Al2GeS (space group I-42d), (102) slab, slab: large
functional: the study of adsorption in HSE06+D4 (starting from r2SCAN+rVV10's structures)
adsorption energy ΔE_H calculated with HSE06+D4: -0.43 eV